Q: What does revPBE give for InSe2Ta (No. 187)?
A: The conventional cell volume is 100.7 Å³ and the number of formula units Z is 1.

Task: estimate the hybrid DFT (HSE06) result for W3Zn2CdMg6 (Fmmm).
Answer: conventional cell volume (Z = 4) 829.2 Å³ and volume per atom 17.27 Å³

Q: What does r²SCANh give for Ga2InN8Ta3 (No. 166)?
A: The conventional cell volume (hexagonal axes, 42 atoms) is 498.1 Å³.

Q: What does GFN1-xTB (tight binding) give for Al2AsGa2P3 (No. 42)?
A: The conventional cell volume (32 atoms) is 704.1 Å³.

Task: estimate the DFT (r2SCAN) result for La3Pt2 (No. 148).
Answer: conventional cell volume (hexagonal axes, Z = 9) 1258 Å³

Task: estimate the DFT (r2SCAN) result for B4Os3W (No. 187).
Answer: conventional cell volume (Z = 1) 84.24 Å³

Q: What does DFT (r2SCAN) give for C2N4Si (No. 118)?
A: The conventional cell volume is 261.0 Å³ and the number of formula units Z is 2.

Q: What does DFT (r2SCAN) give for Ge4Sn (No. 88)?
A: The conventional cell volume is 502.0 Å³ and the number of formula units Z is 4.

Task: estimate the TM result for Mg2O6ScV (No. 146).
Answer: conventional cell volume (hexagonal axes) 313.1 Å³ and number of atoms in the cell 30

Q: What does DFT-PBE give for CuIr (No. 187)?
A: The conventional cell volume is 27.02 Å³ and the number of atoms in the cell is 2.

Task: estimate the DFT (r2SCAN) result for Al2BNdOs2 (No. 123).
Answer: conventional cell volume 99.34 Å³, number of atoms in the cell 6 and volume per atom 16.56 Å³

Q: What does SevenNet-l3i5 (machine-learned potential) give for ClEu4F7 (No. 215)?
A: The conventional cell volume is 220.0 Å³, the number of formula units Z is 1 and the volume per atom is 18.33 Å³.

Q: What does PET-OMat-S (machine-learned potential) give for La2NiO6Sn (No. 123)?
A: The conventional cell volume is 130.7 Å³ and the number of atoms in the cell is 10.

Q: What does DFT (r2SCAN) give for Bi2O2Se (No. 139)?
A: The conventional cell volume (Z = 2) is 186.2 Å³.

Q: What does r²SCAN+SOC give for N2NbY (No. 194)?
A: The conventional cell volume (Z = 2) is 97.37 Å³.

Task: estimate the MACE-MPA-0 (machine-learned potential) result for orthorhombic GdO3Sc.
Answer: conventional cell volume 254.9 Å³ and number of formula units Z 4